DFT results

Q: What does r2SCAN meta-GGA give for tetragonal CrReAl [I4mm]?
A: The hull distance is 79 meV/atom, the atomisation energy per atom is 5.04 eV atom⁻¹, the DOS(E<sub>F</sub>) is 0.41 per eV per atom, the band value of the electronic specific heat coefficient is 2.88 mJ/(mol K²), the density is 11.03 g/cm³ and the formation energy E<sub>f</sub> calculated with spin–orbit coupling (SOC) is -0.146 eV atom⁻¹.

Q: What does r2SCAN meta-GGA give for monoclinic La<sub>3</sub>Y<sub>7</sub> [C2/m]?
A: The hull distance is 59 meV/atom, the atomisation energy per atom is 4.00 eV atom⁻¹, the DOS(E<sub>F</sub>) is 1.15 per eV per atom, the band value of the electronic specific heat coefficient is 27.0 mJ/(mol K²) and the density is 4.99 g/cm³.

Task: estimate the r2SCAN meta-GGA result for tetragonal Rb<sub>2</sub>KZnF<sub>6</sub> [I4/m].
Answer: hull distance 0.0 meV/atom, atomisation energy per atom 3.53 eV atom⁻¹, DOS(E<sub>F</sub>) 0.73 per eV per atom, band value of the electronic specific heat coefficient 17.1 mJ/(mol K²) and density 3.78 g/cm³

Task: estimate the r2SCAN meta-GGA result for hexagonal La<sub>2</sub>AuZnSi<sub>2</sub> [P-6m2].
Answer: hull distance 17 meV/atom, atomisation energy per atom 4.50 eV atom⁻¹, DOS(E<sub>F</sub>) 0.79 per eV per atom, band value of the electronic specific heat coefficient 11.16 mJ/(mol K²), density 7.12 g/cm³ and formation energy E<sub>f</sub> calculated with spin–orbit coupling (SOC) -0.832 eV atom⁻¹

Task: estimate the r2SCAN meta-GGA result for orthorhombic Y<sub>3</sub>In<sub>11</sub> [Immm].
Answer: hull distance 157 meV/atom, atomisation energy per atom 3.06 eV atom⁻¹, DOS(E<sub>F</sub>) 0.45 per eV per atom, band value of the electronic specific heat coefficient 14.8 mJ/(mol K²) and density 7.01 g/cm³

Q: What does PBEsol+DMFT give for monoclinic V<sub>2</sub>Sn<sub>2</sub>S<sub>5</sub>Se<sub>3</sub> [Pm]?
A: The Sommerfeld coefficient is 36.26 mJ/(mol K²).

Task: estimate the r2SCAN meta-GGA result for orthorhombic Y<sub>3</sub>ScPd<sub>2</sub> [Immm].
Answer: hull distance 102 meV/atom, atomisation energy per atom 4.64 eV atom⁻¹, DOS(E<sub>F</sub>) 1.25 per eV per atom, band value of the electronic specific heat coefficient 17.64 mJ/(mol K²) and density 5.88 g/cm³

Q: What does a learned potential, harmonic, on a structure that the potential relaxed and DFT didn't give for tetragonal La<sub>5</sub>Rh<sub>3</sub> [I-4]?
A: The ω<sub>upper</sub>/ω<sub>lower</sub> of the lowest phonon gap (MLIP, 1 if none) is 1, the zero-point energy from a machine-learned potential is 16.4 meV/atom and the vibrational entropy at 298 K from a machine-learning potential is 386.4 J/(mol K).

Q: What does r2SCAN meta-GGA give for Zr2Cu5Al [Pbam]?
A: The hull distance is 60 meV/atom, the atomisation energy per atom is 4.54 eV atom⁻¹, the DOS(E<sub>F</sub>) is 0.50 per eV per atom, the band value of the electronic specific heat coefficient is 9.36 mJ/(mol K²) and the density is 7.43 g/cm³.

Q: What does r2SCAN meta-GGA give for MgHfSb [P4/nmm]?
A: The hull distance is 0.0 meV/atom, the atomisation energy per atom is 4.06 eV atom⁻¹, the DOS(E<sub>F</sub>) is 0.23 per eV per atom, the band value of the electronic specific heat coefficient is 1.65 mJ/(mol K²), the density is 7.91 g/cm³ and the formation energy E<sub>f</sub> calculated with spin–orbit coupling (SOC) is -0.516 eV atom⁻¹.

Task: estimate the PBEsol+DMFT result for tetragonal HgZrPd [P4/nmm].
Answer: Sommerfeld coefficient 3.540 mJ/(mol K²)

Task: estimate the DFT (PBEsol) result for PbAg2Se2 [P-3m1].
Answer: frequency of the lowest Γ-point optical mode (negative values denote imaginary frequencies) 51.30 cm-1, average linear CTE at 300 K 20.12 ×10⁻⁶ K⁻¹, basal-plane linear expansion coefficient α<sub>⊥</sub> at 300 K 28.08 ×10⁻⁶ K⁻¹, linear thermal expansion coefficient parallel to the c axis at 300 K 4.195 ×10⁻⁶ K⁻¹, thermodynamic Grüneisen parameter γ<sub>th</sub> at 300 K 2.180 and C<sub>p</sub>(300 K) 127.35 J/(mol K)